DFT results

Formula  Symmetry  Method  Magnetic moment [μB per formula unit]
YAg2  I4/mmm, #139  r2SCAN+rVV10  0.00